DFT results

Calculations on Sr₂MgH₆ (space group P-3m1) with r²SCAN yield an energy above the ground-state hull of 5 meV atom⁻¹, a cohesive energy of the solid of 2.69 eV atom⁻¹ and a crystallographic density Dx of 3.15 g/cm³.
Calculations on CsNaNbCl₆ (space group P-31c) with r²SCAN+rVV10 shifted to the HSE06 gap yield a n⊥c (λ = 589 nm) of 1.66 and a nc(589 nm) of 1.71.